{"compound": "Pb2Sn2Se2STe", "space_group": "Pmmm", "method": "r²SCAN", "remark": "doubtful: the cell and its end members may not have kept one structure", "energy of mixing ΔE_mix (reference states: Pb₂Sn₂Se₃Te and Pb₂Sn₂S₃Te, both in space group Pmmm) [meV/atom]": 1.538}